compound	symmetry	case	functional	remark	result
NaOH·H2O	C2/m	-	HSE	-	calculated lowest direct bandgap 5.92 eV
S2 Sb1	Fd-3m	-	r²SCAN+rVV10	-	bulk modulus 42 GPa
calcium pyrotantalate (110) grown on t-ZrO2 (001), coincidence cell 3	-	-	r²SCAN+rVV10 with HSE06 band edges	-	valence band lineup (Ca2Ta2O7 measured from ZrO2) 1.25 eV; conduction band lineup (Ca2Ta2O7 measured from ZrO2) -0.731 eV
Sc2Pd9Cu	P4/mmm	-	r²SCAN	-	real dielectric function ε_1(633 nm) 9.7; ε″(633 nm) 19
Pb3SnS2Se2	Pmm2	+1.5% uniaxial strain along [100], other dimensions held	SOGGA	-	E_strain 1.648 meV per atom; σ (uniaxial, tension positive) 1.387 GPa
pyrochlore Y2Hf2O7	Fd-3m	-	r²SCAN	-	lowest ω_opt(Γ) (< 0 if imaginary) 48.36 cm^-1; direction-averaged optical dielectric constant 4.200; n_∞ (orientational average) 2.049; Δn (n_e − n_o) 0.000
Ag2 Pd9 Sb1	P4/mmm	-	r²SCAN	-	n(Sb 5p) per atom summed over filled states 3.0; occupied Sb 5p band center relative to the Fermi level -4.99 eV
Co3 F12 Rb2 Zn1	P-1	-	r²SCAN+U	-	N_V (300 K) 4.3e+20 cm^-3; energy separation to the next valence band of the same spin 0.11 eV; depth of the opposite-spin valence-band top below the VBM 0.55 eV
Al1 Cr1 Mg14	Amm2	-	r²SCAN	-	N(E_F) 0.38 per eV per atom
FeGaF5	Immm	-	HSE	-	electronic contribution to the dielectric constant 2.18; RI 1.48; n_max − n_min 0.012; electronic zero-frequency reflectivity R(0) 0.037; optical polarizability 5.98 Å³ per formula unit
ZrCr2 on c-BN(110)	-	-	r²SCAN with HSE06 band edges	this method failed its lab check	Schottky barrier height for electrons 3.35 eV; Schottky barrier height for holes 2.43 eV
MgHgBr4	R-3m	-	r²SCAN+rVV10	-	mean Bader atomic volume of magnesium 6.0 Å3; mean Bader atomic volume of mercury 20.3 Å3; mean Bader atomic volume of bromine 35.4 Å3
La1 Ni1 Zn2	Cmcm	-	r²SCAN	-	modulus of rigidity 29.8 GPa; elastic modulus 79.5 GPa; negative ratio of transverse to axial strain 0.33; crystallographic density D_x 7.42 g/cm3; modulus of hydrostatic compression 76.7 GPa; Ranganathan–Ostoja-Starzewski anisotropy index 1.8
MgIn3Bi2	I41/amd	-	r²SCAN+rVV10	-	mean Bader atomic volume of magnesium 8.4 Å3; mean Bader atomic volume of indium 27.7 Å3; mean Bader atomic volume of bismuth 38.5 Å3
As1 I1 Sr2	R-3m	-	r²SCAN+rVV10	-	distance between the nearest strontium and arsenic atoms 3.07 Å; distance between the nearest strontium and iodine atoms 3.53 Å
SmPtGe2	Immm	-	r²SCAN	4f moments left out	magnetic moment per atom 0.00 Bohr magnetons per atom
C6H6AgClN4O4	P-1	mobile electrons	HSE06 with spin–orbit coupling	-	Seebeck coefficient S at T = 600 K and doping concentration 1e+18 cm⁻³ -731 uV/K; Seebeck coefficient S at T = 600 K and doping concentration 1e+19 cm⁻³ -533 uV/K; Seebeck coefficient S at T = 600 K and doping concentration 1e+20 cm⁻³ -334 uV/K; Seebeck coefficient S at T = 600 K and doping concentration 1e+21 cm⁻³ -134 uV/K
Al1 Ga1 N2	R3m	(0001) biaxial strain, ε = +1.2%	HSE	-	calculated bandgap energy 3.78 eV
Mo1 O2 Sc1	C2/c	-	r²SCAN+U	-	bulk modulus 141 GPa
In0.4375Al0.5625P/AlP0.6875Sb0.3125 heterostructure, (001) orientation, at the in-plane lattice constant of In0.5625Al0.4375P	-	-	HSE06 with spin–orbit coupling	-	valence band lineup (In0.4375Al0.5625P measured from AlP0.6875Sb0.3125) -0.601 eV; calculated E_g(In0.4375Al0.5625P) 2.086 eV; calculated E_g(AlP0.6875Sb0.3125) 1.438 eV
Cu1 Ga3 Ge2 Sc3	P-62m	-	r²SCAN	-	cell volume per atom 17.1 Å³ per atom
BeZn4S5	I-4m2	-1.2% biaxial strain in the (001) plane	PET-OMAD-S+D3(BJ) (machine-learned potential)	-	cell volume per atom 17.5 Å³ per atom
Ba1 Ge2 Pt1	Cmcm	-	r²SCAN	-	n(Ge 4p) per atom summed over filled states 3.0; occupied Ge 4p band center relative to the Fermi level -3.14 eV
As1 Cr1 Pd1	P-62m	-	r²SCAN	-	n(Cr 3d) per atom summed over filled states 5.0; occupied Cr 3d band center relative to the Fermi level -2.19 eV; n(Pd 4d) per atom summed over filled states 9.3; occupied Pd 4d band center relative to the Fermi level -3.11 eV; n(As 4s) per atom summed over filled states 1.6; occupied As 4s band center relative to the Fermi level -12.10 eV